Calculations on SbB3O6 (No. 5) (at 600 K) with r²SCAN yield a frequency at 90% cumulative lattice thermal conductivity for 100 nm grains of 654 1/cm.
With r²SCAN, we obtain for BaAg6Sn6 (No. 71) an unscreened Drude plasma frequency ħω_p of 4.70 eV, a minimum unscreened ħω_p over polarizations of 4.56 eV, a first (lowest) plasmon energy of 11.70 eV, a localised surface plasmon Q factor (−ε1/ε2) for 633 nm light of 0.51, a solar absorptance of an opaque sample of 30 % and a fraction of daylight transmitted by a 10-nm-thick film of 18 %.
With HSE06, we obtain for the N_{O} defect in LaNbO4 (lanthanum orthoniobate) (No. 88) (remark: further charges may be stable) a transition level ε(+3/+2) measured from the VBM of 1.55 eV, a transition level ε(+3/+2) measured down from the CBM of 4.23 eV, a transition level ε(+2/+1) measured from the VBM of 2.00 eV, a transition level ε(+2/+1) measured down from the CBM of 3.78 eV, a transition level ε(+1/-1) measured from the VBM of 2.11 eV and a transition level ε(+1/-1) measured down from the CBM of 3.67 eV.
With r2SCAN+rVV10, we obtain for cubic FeNi3 (100) deposited on orthorhombic OsSb2 (101) a shortest distance across the interface of 2.43 Å and an interface dipole of 0.43 eV.
With r²SCAN, we obtain for Sc2RhAl (No. 123) a bulk modulus B of 105 GPa.
Calculations on monolayer phosphorene on TaSe2 with r2SCAN+rVV10 yield an unrelaxed work of separation W_sep of 0.307 J/m^2, an interface distance d of 3.415 Å, a contact work function of 5.596 eV and a change in E_vac after adding the 2D layer of -0.357 eV.
With r²SCAN, we obtain for BaLaPd2 (No. 11) an occupation n_4d per Pd atom of 9.4 and a band center ε_4d − EF of occupied Pd states of -3.11 eV.
With r2SCAN+U, we obtain for phosphophyllite (Zn2Fe(PO4)2·4H2O) an elastic constant C11 of 88.5 GPa, an elastic constant C12 of 37.0 GPa, an elastic constant C13 of 36.8 GPa, an elastic constant C22 of 101 GPa, an elastic constant C23 of 42.3 GPa and an elastic constant C33 of 94.3 GPa.
Calculations on Bi7CuV8O32 (No. 1) (no spin) with r²SCAN yield an enthalpy of formation of -2.0 eV per atom.
With vdW-DF3-opt2, we obtain for SnTe2 (tin ditelluride) (No. 164) a mass density of 6.65 g cm⁻³, a decomposition energy (negative if stable) of 68 meV per atom and a density of states at the Fermi energy of 0.55 per eV per atom.
With r²SCAN, we obtain for LaPtZnAl2 (No. 129) a principal EFG component Vzz at the La site of 9.54 ×10²¹ V/m², an electric field gradient asymmetry η at the lanthanum nucleus of 0.00, a magnitude of the La quadrupole coupling constant of 47.5 MHz, a highest ν_NQR(La) of 10.2 MHz, a principal EFG component Vzz at the Zn site of -4.74 ×10²¹ V/m² and an electric field gradient asymmetry η at the zinc nucleus of 0.00.
Calculations on the I_{Se} defect in CsSnSe3 (No. 2) (site 2i at 0.34 0.21 0.95, in the growth that favours it most) with r2SCAN+rVV10 with HSE06 band edges yield an E_f(q = +1, EF = E_VBM) of -0.06 eV and an E_f(q = -1, EF = E_VBM) of 2.98 eV.
With r²SCAN, we obtain for W2Rh9Cu (No. 123) a spectral width of the indefinite-permittivity range of 0.00 eV and an average imaginary part of the interband relative permittivity (800–2500 nm) of 66.
Calculations on Al3As2Sb (No. 44) (+3% biaxial strain in the (010) plane) with r²SCAN yield a lowest zone-center optical phonon frequency (negative if imaginary) of 83.89 1/cm, an isotropic average of the lattice thermal conductivity tensor at 300 K of 41.89 W/mK and a κl,avg (300 K, no isotope scattering) of 43.05 W/mK.
With HSE06 + spin-orbit coupling, we obtain for free holes in LaAsS (No. 62) a S (900 K, doping 1e+18 cm⁻³) of -24 uV/K, a S (900 K, doping 1e+19 cm⁻³) of 20 uV/K and a S (900 K, doping 1e+20 cm⁻³) of 92 uV/K.
Calculations on hexagonal chromium(I) hydride with PBE+D3 yield a spin moment of chromium of 0.00 μ_B.